Computed values

| Formula | Space group | Functional | Cell volume (hexagonal axes, Z = 3) [Å³] |
|---|---|---|---|
| cesium lanthanum indium bromide CsLaIn2Br6 | R3, No. 146 | WC | 1219 |